First-principles data

| Crystal | Symmetry | System | Method | Remark | Result | experiment |
|---|---|---|---|---|---|---|
| α-Mn3O4 | - | - | r2SCAN+U | - | hole effective mass in the ab plane 6.8 m_e; c-axis hole mass mh,c 1.6 m_e | - |
| Tl9GdTe6 | I4/m | - | r2SCAN+rVV10 | - | compression modulus 30 GPa | - |
| D88 Ti5Si3 | - | - | SCAN | - | formation energy -0.79 eV atom⁻¹ | formation enthalpy -138 kcal/mol (298 K) |
| Cd2GeSiN4 | I-42m | - | PET-OMat-S (machine-learned potential) | - | C44 83.57 GPa; νH 0.292; longitudinal sound speed in the polycrystalline material 6.379 km s⁻¹; polycrystalline shear wave velocity 3.457 km s⁻¹; elastic Debye temperature θD 491.1 K | - |
| LaRuGe2Si | I4mm | - | r²SCAN | - | compression modulus 108 GPa | - |
| Ca2LaSbO6 | R-3 | - | r²SCAN | - | effective mass of electrons in the (001) plane 0.59 m_e; electron effective mass me* along the c direction 0.57 m_e | - |
| WMo3Se8 | P-6m2 | - | r2SCAN+D4 | - | calculated VBM–CBM gap 0.98 eV | - |
| ScPd4Al3 | R-3m | - | r²SCAN | - | Vzz(Sc) -0.26 ×10²¹ V/m²; EFG asymmetry (Sc) 0.00; magnitude of e²qQ/h at the Sc site 1.38 MHz; highest NQR transition frequency for Sc 0.295 MHz | - |
| Y4N2Te2Se | C2/m | - | r²SCAN | elastically unstable | elastic stiffness constant C11 86.7 GPa; elastic stiffness constant C12 29.5 GPa; elastic stiffness constant C13 23.4 GPa; elastic stiffness constant C22 131 GPa; elastic stiffness constant C23 29.7 GPa; elastic stiffness constant C33 106 GPa | - |
| Ca2Au2Sn | Immm | - | r²SCAN | - | Vzz(Ca) 1.52 ×10²¹ V/m²; EFG asymmetry (Ca) 0.05; magnitude of e²qQ/h at the Ca site 1.50 MHz; highest NQR transition frequency for Ca 0.320 MHz; Vzz(Sn) -9.39 ×10²¹ V/m²; EFG asymmetry (Sn) 0.33 | - |
| Fe6NiGa2 | Immm | - | r²SCAN | - | nearest-neighbour spacing d(Fe–Fe) 2.43 angstrom; minimum Fe–Ni interatomic distance 2.50 angstrom; minimum Fe–Ga interatomic distance 2.55 angstrom | - |
| fluorite-type SrCl2 | Fm-3m | electrons | r2SCAN+SOC | - | max. power factor/τ (T = 300 K) 13 ×10¹⁰ W/(m K² s); max. power factor/τ (T = 600 K) 35 ×10¹⁰ W/(m K² s); max. power factor/τ (T = 900 K) 59 ×10¹⁰ W/(m K² s) | - |
| Sr2B5O9(OH)·H2O | P1 | - | r²SCAN | signs depend on the cell's orientation | second-order nonlinear coefficient d22 0.72 pm/V; second-order nonlinear coefficient d13 -0.69 pm/V; second-order nonlinear coefficient d33 -0.60 pm/V; second-order nonlinear coefficient d12 0.60 pm/V; second-order nonlinear coefficient d16 -0.58 pm/V; second-order nonlinear coefficient d32 0.50 pm/V | - |
| Ho4N2S3 | C2/m | - | HSE | 4f levels left out | calculated VBM–CBM gap 2.30 eV | - |
| Ga2MnWO8 | Cmmm | neutral hydrogen at an interstitial site (H(i)), supercell size: 24 atoms | HSE | doubtful: the run may have ended in a false, metastable or unconverged electronic or spin state | calculated max. energy gap near EF 2.197 eV; calculated energy of the lowest unoccupied state relative to the highest occupied state 2.197 eV; net spin magnetic moment per cell 5 μ_B; largest atomic spin magnetic moment 2.907 μ_B | - |
| Ca2Pd6Sb3 | P-62m | - | r²SCAN | - | volume-normalised absorption cross-section of a small spherical particle in water over 400–700 nm 20 μm²/μm³; volume-normalised absorption cross-section of a small spherical particle in water over 700–1350 nm 5.5 μm²/μm³ | - |
| α-Al2O3 | - | carbon-zirconium pair (C(O)–Zr(Al)) | PBE0 | C_O–Zr_Al(+5) may not be converged; C_O–Zr_Al(+4) may not be converged; the host may rearrange around C_O–Zr_Al(+4); the host may rearrange around C_O–Zr_Al(+5) | (+4/+5) level relative to the valence band maximum 1.67 eV | - |
| orthorhombic AlGaN2(100) [wurtzite (11-20)]/hexagonal AlN(11-20), coincidence cell 2 | - | - | r2SCAN+rVV10 | - | ideal work of separation (W_sep) 5.49 J/m²; minimum distance across the interface d_min 1.88 angstrom; dipole-induced potential shift at the interface 0.173 eV | - |
| SrZr3N4 | R-3m | - | r²SCAN | - | Sr 4d PDOS at EF (states/eV/Sr atom) 0.22; Zr 4d PDOS at EF (states/eV/Zr atom) 0.38; N 2p PDOS at EF (states/eV/N atom) 0.074 | - |
| CaCu2Ga | R-3m | - | GGA-PBEsol | - | compression modulus 63 GPa | - |
| Sr2Ag2Sn3 | Cmcm | - | r²SCAN | - | Drude plasma frequency 3.22 eV; Fermi-surface rms average of vF 5.42 ×10⁵ m/s; ρλ 28.4 ×10⁻¹⁶ Ω m²; smallest principal plasma frequency 2.38 eV; Drude plasma energy (maximum over directions) 4.06 eV; figure of merit ρλ along the optimal transport axis 18.0 ×10⁻¹⁶ Ω m² | - |
| Hf2AgAu3 | P4mm | - | r²SCAN | - | density 15.9 g/cm^3 | - |
| C12H6O2S2 | P21/c | - | r2SCAN+rVV10 | - | elastic stiffness constant C11 45.3 GPa; elastic stiffness constant C12 4.1 GPa; elastic stiffness constant C13 13.0 GPa; elastic stiffness constant C22 17.7 GPa; elastic stiffness constant C23 8.6 GPa; elastic stiffness constant C33 17.1 GPa | - |
| CdZn5S6 | R3 | under uniaxial strain of +4.5% in the [11-20] direction | GGA-PBEsol | - | hole effective mass (harmonic mean over directions) 0.414 m_e; E_strained − E_unstrained 10.31 meV atom⁻¹; σ_uniaxial (tensile > 0) 3.817 GPa | - |
| Mg7Rh2Sn2 | Immm | - | r²SCAN | - | Poisson ratio 0.32; density 4.74 g/cm^3; bulk modulus B 62.9 GPa | - |
| L12 TaRh3 | - | - | r²SCAN | - | density of states at the Fermi energy including spin-orbit interaction 0.47 per eV per atom; atomisation energy per atom including spin-orbit effects 6.47 eV atom⁻¹ | - |
| film of PtSi on AlAs(110) | - | - | r²SCAN | - | interfacial energy 0.754 J/m² | - |
| Sr2Cu3AuAs4 | P-4m2 | - | r²SCAN | - | unscreened free-electron (Drude) plasma energy 4.33 eV; minimum principal-axis bare plasma energy ħω_p,min 2.45 eV; lowest plasmon excitation energy 14.43 eV; solar absorptance of an opaque sample 49 %; VLT (10 nm film) 41 %; width of the photon-energy range with hyperbolic dispersion 0.23 eV | - |
| CaNbSi2O7 | C2 | - | r²SCAN | - | magnetisation μ0M 0.087 T | - |
| MnSc2N3 | C2/m | - | r²SCAN | - | formation energy -1.61 eV atom⁻¹ | - |
| Y2Co3CuGe4 | P-4m2 | - | r²SCAN | - | net magnetic moment μ 0.00 μ_B/atom | - |
| PaI4Cl | I4/m | - | r2SCAN+rVV10 | - | convex hull distance ΔE_hull 32 meV atom⁻¹; cohesive energy 3.56 eV atom⁻¹; density 5.09 g/cm^3; ΔHf (incl. SOC) -1.237 eV atom⁻¹ | - |